Ta5Co24 [I-43m] was studied in r2SCAN, where its unit-cell volume equals 687.3 Å³ and its number of formula units Z equals 2.